Calculated properties

1. BaHfAs2O8 (space group C2/m): DFT (r2SCAN) unit cell volume (Z = 2) 381.3 Å³
2. Cd2CuMgO4 (space group P3m1): MACE-MPA-0 (machine-learned potential) unit cell volume 115.1 Å³, number of formula units Z 1, volume per atom 14.38 Å³
3. Ca33GeMn4O38 (space group R3): r2SCANh unit cell volume (hexagonal axes) 3064 Å³, number of formula units Z 3, volume per atom 13.44 Å³
4. LiScO2 (lithium scandate) (space group R-3m): hybrid DFT (HSE06) unit cell volume (hexagonal axes, Z = 3) 148.9 Å³
5. InMg7 (space group Fm-3m): AM05 unit cell volume 723.2 Å³, number of formula units Z 4
6. Ga3AlAs4 (space group Pmm2): DFT-PBEsol unit cell volume 181.7 Å³, number of atoms in the cell 8
7. Pd6Cu6In2Sn (space group C2/m): DFT (r2SCAN) unit cell volume (Z = 2) 441.4 Å³
8. CrN3TiV (space group P3m1): DFT (LDA) unit cell volume 50.81 Å³, number of formula units Z 1
9. InBiF4 (space group Cmmm): DFT-PBEsol unit cell volume 254.6 Å³, number of formula units Z 2
10. Ta2Mo3CrN6 (space group C2/m): DFT-PBEsol unit cell volume 235.2 Å³, number of atoms in the cell 24
11. Ge3V5 (space group I4/mcm): DFT-PBE unit cell volume 444.2 Å³, number of atoms in the cell 32, volume per atom 13.88 Å³
12. Br2CsISn (space group P4/mmm): rSCAN unit cell volume (5 atoms) 214.2 Å³
13. Ba2S2Se (space group Cmc21): DFT-PBEsol unit cell volume (20 atoms) 578.9 Å³
14. alpha-NaFeO2-type HfN2Sr: hybrid DFT (HSE06) unit cell volume (hexagonal axes) 170.8 Å³, number of atoms in the cell 12, volume per atom 14.23 Å³
15. CoFePt (space group P-6m2): EAM (force field) unit cell volume 35.41 Å³, number of atoms in the cell 3
16. AuKO8S2 (space group P-1): hybrid DFT (HSE06) unit cell volume (Z = 1) 180.2 Å³
17. C4SiTa2Ti (space group R3m): SevenNet-l3i5 (machine-learned potential) unit cell volume (hexagonal axes) 248.3 Å³, number of formula units Z 3
18. Si2CGe (space group R3m): DFT (LDA) unit cell volume (hexagonal axes, 12 atoms) 173.2 Å³
19. HgZnPo2 (space group I-42d): r2SCAN+rVV10 unit cell volume 549.0 Å³, number of formula units Z 4, volume per atom 34.31 Å³
20. GeYZn2 (space group P4/mmm): DFT (LDA) unit cell volume 69.32 Å³, number of formula units Z 1
21. N5SiW3 (space group C2/m): DFT (r2SCAN) unit cell volume (72 atoms) 761.8 Å³
22. ZrGeO4 (zirconium germanate) (space group I-4m2): DFT-PBEsol unit cell volume (12 atoms) 149.3 Å³
23. Cd2CuGaTe4 (space group I-42m): r2SCAN+rVV10 unit cell volume (16 atoms) 489.3 Å³
24. C4InTi8 (space group I4/m): DFT (r2SCAN) unit cell volume 358.0 Å³, number of formula units Z 2, volume per atom 13.77 Å³
25. AlRhRuTi (space group P4mm): DFT-PBEsol unit cell volume 54.93 Å³, number of atoms in the cell 4
26. AgCuIn4 (space group P4/mmm): DFT (r2SCAN) unit cell volume 134.5 Å³, number of formula units Z 1
27. AgGa2Pd2Y (space group P-3m1): PET-OMat-S (machine-learned potential) unit cell volume (6 atoms) 109.5 Å³
28. AgPdSb6 (space group C2/m): r2SCAN+rVV10 unit cell volume 889.0 Å³, number of atoms in the cell 32, volume per atom 27.78 Å³
29. AgNiO2 (space group P2/m): hybrid DFT (HSE06) unit cell volume (8 atoms) 91.84 Å³
30. Cs2PSe5 (space group P-1): r2SCAN+rVV10 unit cell volume (Z = 2) 553.9 Å³
31. BiTi3 (space group I4/mcm): PET-OMAD-S (machine-learned potential) unit cell volume (32 atoms) 594.6 Å³
32. ordered Hf0.5Zr0.5O2 (space group P-1): DFT (r2SCAN) unit cell volume 139.7 Å³, number of atoms in the cell 12, volume per atom 11.64 Å³